Calculated properties

crystal; symmetry; case; functional; lowest optical phonon at the zone centre (negative if imaginary) [cm⁻¹]
Ti2Cr; Cmcm; at 4 GPa; r²SCAN; 118.0